First-principles data

MoCaSr2O6 [P21/c]; DFT (r2SCAN); cell volume V (20 atoms): 276.0 Å³
beta-HgS; WC; cell volume V (8 atoms): 200.6 Å³; volume per atom: 25.07 Å³
KAsF4 [C2]; SevenNet-l3i5 (machine-learned potential); cell volume V (12 atoms): 219.0 Å³
Y8C3N12 [P-31m]; hybrid DFT (HSE06); cell volume V (46 atoms): 684.5 Å³; volume per atom: 14.88 Å³
Ni4CaSiP2 [P4/mmm]; MS-B86bl; cell volume V: 107.7 Å³; number of atoms in the cell: 8
In6PAs2Sb3 [P3m1]; DFT-PBEsol; cell volume V (12 atoms): 370.1 Å³; volume per atom: 30.84 Å³
Cu2PdMg3 [P4/mmm]; DFT (r2SCAN); cell volume V (Z = 1): 92.40 Å³; volume per atom: 15.40 Å³
IrOsSiP7 [P1]; DFT (r2SCAN); cell volume V: 476.4 Å³; number of formula units Z: 3; volume per atom: 15.88 Å³